At the r2SCAN and PBEsol+U level, MnGa2Se4 in I-42m shows a maximum longitudinal piezoelectric modulus e of 0.06 C/m2, a maximum longitudinal piezoelectric strain coefficient of 1.3 pC/N, a max. shear d coefficient of 3.0 pC/N, a hydrostatic charge coefficient dh (absolute value) of 0.0 pC/N, a maximum longitudinal piezoelectric voltage coefficient g33* of 13.8 mV m/N and a maximum k_t² of 0.0 %. According to r2SCAN+rVV10 and r2SCAN, SnGeSe4 in P-42c has a maximum longitudinal piezoelectric modulus e of 0.06 C/m2, a maximum longitudinal piezoelectric strain coefficient of 3.0 pC/N, a max. shear d coefficient of 13.2 pC/N, a hydrostatic charge coefficient dh (absolute value) of 0.0 pC/N, a maximum longitudinal piezoelectric voltage coefficient g33* of 31.7 mV m/N and a maximum k_t² of 0.1 %. According to r2SCAN, tetragonal Ti₃Pd₄Sb₄ in I4̄2m has a maximum longitudinal piezoelectric modulus e of 0.18 C/m2, a maximum longitudinal piezoelectric strain coefficient of 1.8 pC/N, a max. shear d coefficient of 3.2 pC/N, a hydrostatic charge coefficient dh (absolute value) of 0.0 pC/N, a maximum longitudinal piezoelectric voltage coefficient g33* of 8.4 mV m/N and a maximum k_t² of 0.1 %. According to r2SCAN+rVV10 and r2SCAN, orthorhombic Sr₂MgBiP in Cmc2₁ has a maximum longitudinal piezoelectric modulus e of 0.56 C/m2, a maximum longitudinal piezoelectric strain coefficient of 12.6 pC/N, a max. shear d coefficient of 19.8 pC/N, a hydrostatic charge coefficient dh (absolute value) of 3.6 pC/N, a maximum longitudinal piezoelectric voltage coefficient g33* of 82.3 mV m/N and a maximum k_t² of 3.6 %. According to r2SCAN and HSE06, AgMg2WO6 in P1 has a maximum longitudinal piezoelectric modulus e of 1.94 C/m2, a maximum longitudinal piezoelectric strain coefficient of 17.4 pC/N, a max. shear d coefficient of 40.7 pC/N, a hydrostatic charge coefficient dh (absolute value) of 4.5 pC/N, a maximum longitudinal piezoelectric voltage coefficient g33* of 88.8 mV m/N and a maximum k_t² of 8.1 %. According to r2SCAN, orthorhombic Na₃LiP₂O₇ in C222₁ has a maximum longitudinal piezoelectric modulus e of 0.01 C/m2, a hydrostatic charge coefficient dh (absolute value) of 0.0 pC/N, a maximum k_t² of 0.0 % and a largest thickness-shear coupling k² of 2.1 %. According to r2SCAN+U and HSE06, orthorhombic ZnV₃O₈ in Iba2 has a maximum longitudinal piezoelectric modulus e of 0.18 C/m2, a maximum longitudinal piezoelectric strain coefficient of 1.7 pC/N, a max. shear d coefficient of 3.8 pC/N, a hydrostatic charge coefficient dh (absolute value) of 0.6 pC/N, a maximum longitudinal piezoelectric voltage coefficient g33* of 16.6 mV m/N and a maximum k_t² of 0.2 %. At the r2SCAN level, triclinic Sr₄Zr₄O₁₁ in P1 shows a maximum longitudinal piezoelectric modulus e of 1.70 C/m2, a maximum longitudinal piezoelectric strain coefficient of 7.3 pC/N, a max. shear d coefficient of 9.4 pC/N, a hydrostatic charge coefficient dh (absolute value) of 4.3 pC/N, a maximum longitudinal piezoelectric voltage coefficient g33* of 15.6 mV m/N and a maximum k_t² of 2.3 %.